At the r²SCAN level, the 193Ir Mössbauer spectrum of SrMg$_{3}$Ir (space group P4/nmm, #129) shows an isomer shift against Ir metal (Ir) of 0.92 mm/s.

According to r²SCAN, the 193Ir Mössbauer spectrum of Ir$_{2}$Ga$_{13}$ (space group P-1, #2) has an isomer shift against Ir metal (Ir) of -0.01 mm/s.

At the r²SCAN level, the 193Ir Mössbauer spectrum of V$_{11}$Ir (space group Immm, #71) shows an isomer shift against Ir metal (Ir) of 2.15 mm/s.

At the r²SCAN level, the 193Ir Mössbauer spectrum of Ti$_{2}$Rh$_{5}$Ir (space group Amm2, #38) shows an isomer shift against Ir metal (Ir) of 1.13 mm/s.

According to r²SCAN, the 193Ir Mössbauer spectrum of Zr6Ir2N (space group P21/c) has an isomer shift against Ir metal (Ir) of 2.80 mm/s.

According to r²SCAN, the 193Ir Mössbauer spectrum of Sc$_{5}$Ru$_{4}$Ir (space group P4/mmm, #123) has an isomer shift against Ir metal (Ir) of 1.13 mm/s.

At the r²SCAN level, the 193Ir Mössbauer spectrum of Rh4IrPd (space group P4/mmm) shows an isomer shift against Ir metal (Ir) of 0.50 mm/s.

According to r²SCAN, the 193Ir Mössbauer spectrum of Y3Mg3IrCuAg (space group P-6) has an isomer shift against Ir metal (Ir) of 2.16 mm/s.

At the r²SCAN level, the 193Ir Mössbauer spectrum of Ca2IrO4 (space group P-62m) shows an isomer shift against Ir metal (Ir) of -0.78 mm/s.

At the r²SCAN level, the 193Ir Mössbauer spectrum of AgNiIrF6 (space group P-31c) shows an isomer shift against Ir metal (Ir) of -3.09 mm/s.

At the r²SCAN level, the 193Ir Mössbauer spectrum of IrCu2Zn (space group P4/mmm) shows an isomer shift against Ir metal (Ir) of -0.65 mm/s.

At the r²SCAN level, the 193Ir Mössbauer spectrum of Co$_{3}$Ir (space group I4/mmm, #139) shows an isomer shift against Ir metal (Ir) of 0.73 mm/s.

At the r²SCAN level, the 193Ir Mössbauer spectrum of IrSbAs (space group P2$_{1}$/c, #14) shows an isomer shift against Ir metal (Ir) of -0.38 mm/s.

At the r²SCAN level, the 193Ir Mössbauer spectrum of Mg$_{6}$IrPd$_{2}$ (space group P-3m1, #164) shows an isomer shift against Ir metal (Ir) of 0.25 mm/s.

At the r²SCAN level, the 193Ir Mössbauer spectrum of Zr$_{2}$IrAl$_{8}$ (space group P4/mmm, #123) shows an isomer shift against Ir metal (Ir) of 0.75 mm/s.

At the r²SCAN level, the 193Ir Mössbauer spectrum of CaIr$_{2}$Zn$_{3}$ (space group Cmcm, #63) shows an isomer shift against Ir metal (Ir) of 0.01 mm/s.

At the r²SCAN level, the 193Ir Mössbauer spectrum of Mg$_{3}$Ir$_{2}$Si$_{3}$ (space group Pnma, #62) shows an isomer shift against Ir metal (Ir) of 1.23 mm/s.

According to r²SCAN, the 193Ir Mössbauer spectrum of IrZn$_{4}$ (space group C2/c, #15) has an isomer shift against Ir metal (Ir) of -0.64 mm/s.

At the r²SCAN level, the 193Ir Mössbauer spectrum of La$_{4}$Ir$_{2}$Cu (space group C2/m, #12) shows an isomer shift against Ir metal (Ir) of 3.15 mm/s.

According to r²SCAN, the 193Ir Mössbauer spectrum of YIrPO (space group P4/nmm) has an isomer shift against Ir metal (Ir) of -0.41 mm/s.

At the r²SCAN level, the 193Ir Mössbauer spectrum of Ni$_{6}$IrZn$_{5}$ (space group Immm, #71) shows an isomer shift against Ir metal (Ir) of 0.49 mm/s.

At the r²SCAN level, the 193Ir Mössbauer spectrum of La$_{2}$Mg$_{4}$RhIr (space group Amm2, #38) shows an isomer shift against Ir metal (Ir) of 1.78 mm/s.

According to r²SCAN, the 193Ir Mössbauer spectrum of La2IrAg (space group Pnma) has an isomer shift against Ir metal (Ir) of 2.97 mm/s.

According to r²SCAN, the 193Ir Mössbauer spectrum of CaIr3Ge7 (space group R-3c) has an isomer shift against Ir metal (Ir) of -0.24 mm/s.

According to r²SCAN, the 193Ir Mössbauer spectrum of Mg$_{2}$Ir$_{3}$Ge (space group R-3m, #166) has an isomer shift against Ir metal (Ir) of 0.16 mm/s.